Calculated properties

Pd2Si on a Ga2AsSb(001) substrate by r2SCAN with HSE06 band edges (remark: this method failed a lab check: a barrier's change between two contacts on one III–V crystal; this method failed a lab check: a barrier's change between two nitrides or other such compounds on Si or Ge) → ΦBn 0.156 eV, ΦBp 0.255 eV